DFT results

According to r2SCAN, Nb2AsP in Pc (-1.5% uniaxial strain along [100]) has a strain energy of 4.462 meV atom⁻¹ and a σ (uniaxial, tension positive) of -5.599 GPa.

At the PBEsol level, InAlO3 in P63/mmc (+0.5% biaxial strain in the (0001) plane) shows a static k value of 10.5.

At the r2SCAN level, MoRhSi in Pnma shows a crystal density of 9.02 g cm⁻³, an E_compound − E_competing phases of 43 meV atom⁻¹, a cohesive energy of 5.83 eV per atom and a total density of states (TDOS) at EF of 0.41 per eV per atom.

According to HSE06, Br₂I₂In₃Tl in P2₁/m, No. 11 has a calculated minimum direct band gap of 1.78 eV.

At the PBE level, LiSr(O2)3 in R-3 shows a crystal density of 3.34 g cm⁻³, an E_compound − E_competing phases of 81 meV atom⁻¹, a cohesive energy of 3.72 eV per atom and a total density of states (TDOS) at EF of 0.34 per eV per atom.

At the r2SCAN level, F₁₁Rb₇V₂ in I4/mmm, No. 139 shows a site magnetic moment (max.) of 2.23 μB, a magnetic polarization J of 0.00 T and a magnetic energy difference ΔE = E_other − EFM (lowest-energy other order) of -40 meV per magnetic atom.

At the PET-OMat-S (machine-learned potential) level, CRuTiW in P6₃mc, No. 186 shows a ΔEf of -0.35 eV per atom.

According to r²SCAN+U, Cs₃NiO₆ in Imma, No. 74 has a crystal density of 3.95 g cm⁻³ and an E_compound − E_competing phases of 19 meV atom⁻¹.

At the PBEsol level, BaNi2P2 in I4/mmm shows a calculated energy band gap of 0.00 eV. As measured, it has a band gap of 0 eV (122 type, a metal, no gap).

According to r2SCAN, FLi₇N₂ in P6₃mc, No. 186 has a crystal density of 1.63 g cm⁻³ and a cohesive energy of 3.04 eV per atom.

According to HSE06, AsRbZn in P6₃/mmc, No. 194 has a calculated energy band gap of 1.09 eV.

According to PBEsol, Al₂GaN₃ in I4/mmm, No. 139 has a volume of 8.7 A^3/atom.

According to PBE, samarium nitride (SmN) in P6₃mc, No. 186 has a crystal density of 7.16 g cm⁻³ and an E_compound − E_competing phases of 63 meV atom⁻¹. In experiments on SmN (NaCl type, Fm-3m), the density is 8.495 g/cm³.

At the MACE-MPA-0 (machine-learned potential) level, BaLiP in P6̄2m, No. 189 shows a bulk modulus K of 38 GPa.

According to PBE+U, Ac₂MnNiO₆ in R3̄, No. 148 has a crystal density of 8.77 g cm⁻³.

According to r2SCAN, H₂LiNi in R3̄m, No. 166 has a volume of 7.4 A^3/atom.

At the PBEsol level, LaO₆Sr₂Ta in Pmm2, No. 25 shows an electron band mass of 0.51 m_0.

According to r2SCAN, cesium lanthanum double tungstate (CsLaW₂O₈) in P3̄m1, No. 164 has a static k value of 6.7.

According to PBEsol+DMFT at 600 K, double perovskite Ba2MnWO6 in Fm-3m has a magnetic-ion PDOS normalized to the total DOS at the poorer DMFT gap edge (0 when the gap is absent or determined by a wide band) of 2 % and a mean long-time local moment on manganese in dynamical mean-field theory of 4.8 μB.

At the r2SCAN level, Ge₂K₂O₇Sn₂ in P3̄m1, No. 164 shows a crystal density of 4.30 g cm⁻³, an E_compound − E_competing phases of -43 meV atom⁻¹ and a cohesive energy of 4.58 eV per atom.

According to r2SCAN, CO₂Se₂Y₄ in R3̄m, No. 166 has a ΔEf of -2.52 eV per atom.

At the r2SCAN level, GeMgNa₂O₄ in I4̄, No. 82 shows a magnetic moment per atom of 0.00 Bohr magnetons per atom.

According to HSE06, Rb₂S₂Zn in Ibam, No. 72 has a calculated energy band gap of 3.62 eV.

According to PBE, MnCoGe in Pnma has a crystal density of 7.96 g cm⁻³, an E_compound − E_competing phases of 21 meV atom⁻¹, a cohesive energy of 4.39 eV per atom and a total density of states (TDOS) at EF of 0.47 per eV per atom.

At the r2SCAN level, briartite (Cu₂FeGeS₄) shows a ΔEf of -0.47 eV per atom.

According to r2SCAN, BeAl2S4 in Fd-3m has a volume of 16.4 A^3/atom.

According to r2SCAN, Li2MnCl4 in C2/m has a magnetic moment per atom of 0.00 Bohr magnetons per atom.

At the r²SCAN+D4 level, AgBiI₂Te in P3m1, No. 156 shows a magnetic moment per atom of 0.00 Bohr magnetons per atom.

At the r2SCAN level, C₂N₂S₂Zn in Fdd2, No. 43 shows a static k value of 3.2.

At the r²SCAN+rVV10 level, AcBrS in P6₃mc, No. 186 shows an E_compound − E_competing phases of 38 meV atom⁻¹.

According to r²SCAN+rVV10, Cu₃Li₂Mn₅Te₁₀ in P2, No. 3 has a ΔEf of -0.38 eV per atom.

According to r²SCAN+rVV10, CsPbF3 in P4mm has a ΔEf of -2.73 eV per atom.